{"compound": "chalcopyrite MgSiAs2", "space_group": "I-42d", "method": "GGA-PBEsol", "unit-cell volume (Z = 4) [Å³]": 372.8}
{"compound": "Sr₂VWO₆", "space_group": "Fm3̄m", "method": "GGA-PBEsol", "remark": "not the ground state", "unit-cell volume (40 atoms) [Å³]": 472.5}